Compound  Symmetry  System  Theory  Remark  Result
rhombohedral YOF  R-3m  interstitial H, in the growth that favours it most  r²SCAN with HSE06 band edges  -  formation energy at the VBM for charge state +1 -1.81 eV; formation energy at the VBM for charge state -1 5.96 eV
film of fcc Al (100) on zircon-type HfSiO4 (101), coincidence cell 3  -  -  r²SCAN+rVV10  this method failed a lab check: work of separation  work per unit area to separate the interface into two free surfaces 1.25 J/m2
CdGeN2  Pna21  electrons  r²SCAN + spin-orbit coupling  -  maximum PF/τ at 300 K 1.6 ×10¹⁰ W/(m K² s); maximum PF/τ at 600 K 4.3 ×10¹⁰ W/(m K² s); maximum PF/τ at 900 K 7.8 ×10¹⁰ W/(m K² s)
Li2Ni3F8  P4332  temperature: 300  Boltzmann equation in r²SCAN  without scattering by spins  isotropic average of the lattice thermal conductivity tensor at 300 K (Boltzmann transport, r2SCAN meta-GGA) 5.18 W/m·K; lattice thermal conductivity along the least conductive direction at 300 K (r2SCAN) 5.18 W/m·K; maximum-to-minimum directional phonon thermal conductivity ratio at 300 K from the r²SCAN functional 1
CaYAgIn  F-43m  -  vdW-DF-C09  -  volume per atom 25 A^3/atom
MgWF6  R-3  -  r²SCAN+U  -  electron density-of-states effective mass 22 m_e; effective DOS N_c (T = 300 K) 2.6e+21 cm⁻³; ΔE to next CB (same spin) 2.44 eV; energy distance to the bottom of the conduction band of opposite spin 1.04 eV; m_h 19 m_e; density of states effective mass of holes 16 m_e
AlAs (001)/TiAl interface  -  -  r2SCAN meta-GGA  -  areal energy density of the interface 0.640 J/m2
InNb6S8  P-3  -  r2SCAN meta-GGA  -  ε″ (interband, 0.5 eV) 2.1; ε″ (interband, 0.75 eV) 2.6; ε″ (interband, 1 eV) 3.8; ε″ (interband, 1.25 eV) 11; ε″ (interband, 1.5 eV) 18; ε″ (interband, 2 eV) 13